Calculated properties

rhombohedral La₂GaCoO₆ (R3̄), using the La₂InGaO₆ cell parameters; HSE; lowest optical phonon at the zone centre (negative if imaginary) -630.7 cm⁻¹
tetragonal InGaAl₂P₄ (P4̄2m), +2.4% [001] uniaxial strain, lateral dimensions fixed; GGA-PBEsol; lowest optical phonon at the zone centre (negative if imaginary) 79.53 cm⁻¹
Sn2PbSi5 (P-42m), -2.25% uniaxial strain along [001], other dimensions held; HSE; lowest optical phonon at the zone centre (negative if imaginary) 58.45 cm⁻¹
trigonal Ga₂B₄As₃Sb₃ (P3m1), +1% equibiaxial strain in (0001); GGA-PBEsol; lowest optical phonon at the zone centre (negative if imaginary) 47.22 cm⁻¹
trigonal PdO₂ (P3̄m1); rVV10 (remark: doubtful: it relaxed to a cell whose proportions differ from the given one's by over 8%); lowest optical phonon at the zone centre (negative if imaginary) 460.1 cm⁻¹
orthorhombic RhPtZnSn (Pmmm); GGA-PBEsol; lowest optical phonon at the zone centre (negative if imaginary) 67.46 cm⁻¹
orthorhombic Pt₃Cu₂Ge (Cmmm), using the Ni₃Cu₂Ge cell parameters; GGA-PBEsol; lowest optical phonon at the zone centre (negative if imaginary) 109.3 cm⁻¹
trigonal LaMgNi₂Ga₂ (P3̄m1), P = 9 GPa; GGA-PBEsol; lowest optical phonon at the zone centre (negative if imaginary) 94.07 cm⁻¹
rhombohedral VGaF₆ (R3̄), +1.5% equibiaxial strain in (0001); r²SCAN; lowest optical phonon at the zone centre (negative if imaginary) 125.5 cm⁻¹
Cd4HgTe5 (R3m), +3% shear strain between [11-20] and [0001]; GGA-PBEsol; lowest optical phonon at the zone centre (negative if imaginary) 17.66 cm⁻¹
cubic CsRbV₂N₄ (F4̄3m), ε_[110] = -2%, uniaxial; HSE; lowest optical phonon at the zone centre (negative if imaginary) 59.29 cm⁻¹
trigonal Hf₄ZrS₉Te (P3m1); r²SCAN+D3(BJ); lowest optical phonon at the zone centre (negative if imaginary) 12.66 cm⁻¹